Computed values

At the DFT-r2SCAN level, L10 MgIn shows a unit cell volume of 45.36 Å³ and a number of formula units Z of 1.

At the DFT-PBEsol level, VMoF<sub>6</sub> [R-3, rhombohedral] shows a unit cell volume (hexagonal axes, Z = 3) of 316.9 Å³.